We ran AM05 on anti-CdI2-type dititanium oxide and found that its unit cell volume is 35.69 Å³ and its number of atoms in the cell is 3.
When NbVAl (Imma) is calculated with MACE-MPA-0 (machine-learned potential), the unit-cell volume (Z = 4) is 189.2 Å³.
When MnRh2SeO8 (P2/m, No. 10) is calculated with PBEsol (remark: doubtful), the volume of the conventional unit cell is 121.0 Å³, the number of formula units Z is 1 and the volume per atom is 10.09 Å³.
When SrCd2O3 (Cmmm, No. 65) is calculated with HSE06, the volume of the conventional unit cell is 196.0 Å³ and the number of formula units Z is 2.
We ran r²SCAN+rVV10 on Se3S (C2, No. 5) and found that its unit cell volume is 631.2 Å³, its number of formula units Z is 6 and its volume per atom is 26.30 Å³.
When RbCdMnCl5 (C2/c, No. 15) is calculated with r²SCAN+U+rVV10, the conventional cell volume is 905.0 Å³ and the number of atoms in the cell is 32.
When Mo3Bi (I4/mmm, No. 139) is calculated with r²SCAN+rVV10, the cell volume V (Z = 24) is 1891 Å³.
We ran Stillinger-Weber (force field) on Cd2ZnSeTe2 (P3m1, No. 156) and found that its volume of the conventional unit cell (6 atoms) is 179.8 Å³ and its volume per atom is 29.96 Å³.
We ran PET-MAD-S 1.6+D3(BJ) (machine-learned potential) on Ba2AuP (R-3m, No. 166) and found that its cell volume (hexagonal axes, 12 atoms) is 426.0 Å³.
We ran r2SCAN on IrPt2Al2 (C2/m) and found that its unit cell volume is 151.1 Å³ and its number of atoms in the cell is 10.
When InGa4As4Sb (Imm2, No. 44) is calculated with r²SCAN+D3(BJ), the unit-cell volume is 493.3 Å³ and the number of formula units Z is 2.
When Ag6CuNiIn4 (Cm) is calculated with PBEsol, the volume of the conventional unit cell (24 atoms) is 412.7 Å³ and the volume per atom is 17.19 Å³.
We ran r2SCAN on Ba3Mo2O7 (I4/mmm) and found that its volume of the unit cell is 355.7 Å³ and its number of formula units Z is 2.
When ordered Ge0.375Sn0.375Si0.25 (Cm, No. 8) is calculated with PBE, the unit cell volume is 463.0 Å³ and the number of atoms in the cell is 16.
When Ti3Co2PdSi3 (Amm2, No. 38) is calculated with PBEsol, the cell volume V (Z = 2) is 237.7 Å³.
When Sr2SeS (R-3m, No. 166) is calculated with r2SCAN, the unit cell volume (hexagonal axes) is 350.0 Å³, the number of formula units Z is 3 and the volume per atom is 29.17 Å³.